DFT results

crystal	symmetry	case	method	remark	result
C₁₈H₁₀Cl₂O₂S₂	P1̄	-3.6% uniaxial deformation along [100], cell otherwise fixed	r2SCAN+D3(BJ)	doubtful	hole mass (harmonic mean over directions) 7.127 m_e
CaB₂ZrO₆	R3̄c	-	SCAN+rVV10	-	hole mass (harmonic mean over directions) 2.256 m_e
CdZn₂SeTe₂	I4̄m2	-	LAK	-	hole mass (harmonic mean over directions) 0.262 m_e
AlSiO3	P-31m	-	r2SCAN	-	hole mass (harmonic mean over directions) 0.893 m_e
W₃S₅Te	Cm	-	r2SCAN+D3(BJ)	-	hole mass (harmonic mean over directions) 0.781 m_e
Ca₅MgTe₅S	Cm	-0.75% equibiaxial strain in (100)	r2SCAN	-	hole mass (harmonic mean over directions) 0.426 m_e; energy relative to the unstrained cell 0.909 meV/atom; mean in-plane stress, positive in tension -0.615 GPa
CsCu3Se2	P-3m1	-	LDA	-	hole mass (harmonic mean over directions) 0.560 m_e
Ga₂Te₅ (digallium pentatelluride)	C2/c	-	rVV10	doubtful	hole mass (harmonic mean over directions) 0.315 m_e
R-diniobium pentoxide	-	+2% equibiaxial strain in (010)	r2SCAN	-	hole mass (harmonic mean over directions) 1.985 m_e; energy relative to the unstrained cell 8.402 meV/atom; mean in-plane stress, positive in tension 4.821 GPa
Ga2BAlN3As	Pm	-	r2SCAN-L	-	hole mass (harmonic mean over directions) 0.357 m_e
CaGa₂Te₄	P4̄2m	-	LDA	doubtful	hole mass (harmonic mean over directions) 0.872 m_e
Ba₂Sr₂As₂O	I4/mmm	-	LDA	-	hole mass (harmonic mean over directions) 0.215 m_e